DFT results

Formula & Space group & Theory & Remark & Result \\
\hline
NbCd3 & Pm-3m & r2SCAN & metallic, and in good metals electrons carry most of the heat & electronic part of the thermal conductivity at room temperature derived from the electrical resistivity via the W–F law 53 W/m·K; bulk modulus divided by modulus of rigidity 1.99; longitudinal elastic wave velocity (v_l) 4.38 km s⁻¹; shear wave velocity 2.40 km s⁻¹; v_m 2.68 km s⁻¹; Debye temperature 296 K; κ_L,min 0.71 W/m·K \\
hexagonal CdSe(101̄0)/trigonal CaZn₂As₂(0001) junction & - & r2SCAN+rVV10 & - & work of separation per unit area 0.769 J/m²; minimum interfacial distance 2.43 angstrom; interface dipole (ID) 0.597 eV \\
NbTeSeI2 & C2/m & r2SCAN+D4 & - & net magnetic moment μ 0.0 Bohr magnetons per atom \\
Sc3Au4Ge2Si2 & Immm & r2SCAN & - & volume-normalised absorption cross-section of a small spherical particle in water over 400–700 nm 11 μm²/μm³; volume-normalised absorption cross-section of a small spherical particle in water over 700–1350 nm 4.4 μm²/μm³ \\